We ran DFT-r2SCAN on LaAuOS (Cmme) and found that its elastic stiffness C11 is 147 GPa, its elastic stiffness C12 is 45.1 GPa, its elastic stiffness C13 is 77.0 GPa, its elastic stiffness C22 is 151 GPa, its elastic stiffness C23 is 47.1 GPa and its elastic stiffness C33 is 113 GPa.